non-crystalline tantalum zirconium yttrium scandium oxide (Ta0.34Zr0.3Y0.2Sc0.16O1.99) by r²SCAN+rVV10 (remark: a learned potential made the glass; this method failed its lab check; its conductivities tend to be low) -> Allen–Feldman thermal conductivity κAF at T = 100 K 0.419 W m-1 K-1, Allen–Feldman thermal conductivity κAF at T = 150 K 0.587 W m-1 K-1, Allen–Feldman thermal conductivity κAF at T = 200 K 0.709 W m-1 K-1, Allen–Feldman thermal conductivity κAF at T = 250 K 0.797 W m-1 K-1, Allen–Feldman thermal conductivity κAF at T = 400 K 0.937 W m-1 K-1, Allen–Feldman thermal conductivity κAF at T = 500 K 0.980 W m-1 K-1
Ca2HfZrSbP3 in Pm, at 1 gigapascals by DFT-PBEsol -> lowest q = 0 optical phonon frequency ν_opt (minus sign if imaginary) 84.21 cm-1
Ba5Sm8Mn4O21 in I4/m by DFT-HSE06 (remark: 4f levels left out) -> calculated band gap 3.17 eV
V2NbIr3 in P4/mmm by rev-vdW-DF2 -> density of states within about 0.2 eV of the Fermi energy 1.033 states/eV per atom